{"compound": "Ni3RhY4", "space_group": "Pmm2", "method": "r2SCAN", "stiffness matrix element C11 [GPa]": 109, "stiffness matrix element C12 [GPa]": 76.1, "stiffness matrix element C13 [GPa]": 61.8, "stiffness matrix element C22 [GPa]": 111, "stiffness matrix element C23 [GPa]": 80.3, "stiffness matrix element C33 [GPa]": 109}
{"compound": "ClO4Sr2V", "space_group": "Pbcm", "method": "HSE06", "calculated smallest direct gap [eV]": 5.30, "bandgap calculated with spin–orbit coupling (SOC) [eV]": 5.29}
{"compound": "alpha-zinc phosphate", "method": "r2SCAN", "energy separation ΔE to the next valence band [eV]": 0.00}
{"compound": "Ti4PdIn", "space_group": "P4/mmm", "method": "r2SCAN", "Ti 3d projected DOS at the Fermi level (states/eV per Ti atom)": 0.69, "Pd 4d projected DOS at the Fermi level (states/eV per Pd atom)": 0.20, "In 5s projected DOS at the Fermi level (states/eV per In atom)": 0.011, "In 5p projected DOS at the Fermi level (states/eV per In atom)": 0.23}